tetragonal NbB2 (niobium diboride) (space group I4_1/amd, #141) by r²SCAN => superconducting critical temperature T_c at μ* = 0.10 13 K, superconducting critical temperature T_c at μ* = 0.16 6.5 K
AuSn (space group Pnma) by r²SCAN => superconducting critical temperature T_c at μ* = 0.10 3.4 K, superconducting critical temperature T_c at μ* = 0.16 1.9 K
cubic Laves phase Au2Bi by r²SCAN => superconducting critical temperature T_c at μ* = 0.10 3.4 K, superconducting critical temperature T_c at μ* = 0.16 2.4 K
orthorhombic Ca4PtZn3 (space group Pmm2, #25) by PBEsol with spin–orbit coupling => superconducting critical temperature T_c at μ* = 0.10 0.31 K, superconducting critical temperature T_c at μ* = 0.16 0.00 K